DFT results

compound & space group & method & excess of the least direct gap over the band gap by DD-r2SCANH [eV] \\
\hline
Li2Ba2Mg2Al2GeSiN8 & P1 & DD-r²SCANH with spin-orbit coupling & 0.01 \\
pseudobrookite Ga2TiO5 & - & DD-r²SCANH with spin-orbit coupling & 0.09 \\
calcium metagermanate perovskite & Pnma & DD-r²SCANH with spin-orbit coupling & 0.07 \\
NaAg3O2 & Ibam & DD-r²SCANH with spin-orbit coupling & 0.00 \\